DFT results

At the HSE06 level, the (001) surface of RhVO4 in Cmcm (ending in half a plane of Rh over O, from the bulk band edges) shows a surface ionisation energy of 6.5 eV.

At the rVV10 level, a sheet of monoclinic SnGeSSe3 in Cm (1 ML) (remark: doubtful) shows a surface ionisation energy of 5.9 eV.

At the r2SCAN+rVV10 level, a (100)-oriented surface of orthorhombic Mg2SnSe4 in Pnma (Mg termination above 2 Se, from the bulk band edges) shows a surface ionisation energy of 6.8 eV.

At the HSE06 level, the (100) surface of Y2ZnSe4 in Fd-3m (ending in half a plane of Zn over Y2Se4, from the bulk band edges) shows a surface ionisation energy of 6.0 eV.

According to HSE06, the (010) surface of LaYO3 in Imma (ending in half a plane of LaO over O, from the bulk band edges) has a surface ionisation energy of 4.2 eV.

At the r2SCAN+rVV10 level, the (110) surface of MgIn2SnAs4 in I-42m (ending in MgSnAs2 over In2As2, from the bulk band edges) shows a surface ionisation energy of 5.2 eV.

According to HSE06, a (121)-oriented surface of monoclinic bismuth nickelate in P2_1/m (3 O termination above O, from the bulk band edges) has a surface ionisation energy of 6.7 eV.

According to r2SCAN, the (011) surface of Ba3B2N4 in P212121 has a surface ionisation energy of 2.8 eV.

At the HSE06 level, the (02-21) surface of AlPO4-31 in R-3 (ending in half a plane of O over O, half a plane of O and O, from the bulk band edges) shows a surface ionisation energy of 10.4 eV.

At the HSE06+D3(BJ) level, a sheet of monoclinic BiTe2 in C2/m (N = 3 layers) shows a surface ionisation energy of 4.7 eV.

According to r2SCAN, a (001)-oriented surface of orthorhombic indium oxyfluoride in Fddd (a half-occupied layer of F termination above O, from the bulk band edges) has a surface ionisation energy of 8.6 eV.

At the r2SCAN+rVV10 level, a (11-20)-oriented surface of trigonal Zn3MnS4 in P3m1 shows a surface ionisation energy of 6.1 eV.

According to r2SCAN, a (103)-oriented surface of tetragonal Be2SeS in I-42d (a half-occupied layer of Be termination above Se, from the bulk band edges) has a surface ionisation energy of 6.5 eV.

According to HSE06, a (10-1)-oriented surface of monoclinic Ca2NiWO6 in P2_1/c (O termination above O, from the bulk band edges) has a surface ionisation energy of 7.5 eV.

At the r2SCAN level, a (11-20)-oriented surface of delafossite silver aluminate in R-3m (AgAlO2 termination above AgAlO2, from the bulk band edges) shows a surface ionisation energy of 5.3 eV.

According to r2SCAN, the (10-1) surface of K4Mo2O6S2·3H2O in C2/c (ending in half a plane of O over half a plane of H, half a plane of O, O, H, half a plane of H, MoO, H, half a plane of O and K, from the bulk band edges) has a surface ionisation energy of 7.4 eV.